{"compound": "K2PdSi5S12", "space_group": "P4/n, tetragonal", "system": "point defect P_{S}", "method": "r2SCAN", "room-temperature linewidth of the acceptor emission band [eV]": 0.38}